At the r²SCAN+rVV10 level, Tl$_{3}$NdPm$_{2}$Te$_{6}$ (C2/m) shows a nearest neighbours (Pm–Te) of 3.16 Å, a nearest neighbours (Nd–Te) of 3.17 Å and a nearest neighbours (Tl–Te) of 3.43 Å.
At the r²SCAN+rVV10 level, CdC$_{6}$O$_{4}$Cl$_{2}$·3H$_{2}$O (C2/c) shows a nearest neighbours (H–O) of 0.97 Å, a nearest neighbours (C–O) of 1.25 Å, a nearest neighbours (C–C) of 1.39 Å, a nearest neighbours (C–Cl) of 1.73 Å and a nearest neighbours (Cd–O) of 2.25 Å.